r2SCAN gives a (101)-oriented ZnSr2Ge2O7 melilite surface (terminated by O (out of GeO) over Sr, O, O, Ge (out of GeO) and O) an outer atoms move out from slab middle (O) of 0.00 Å.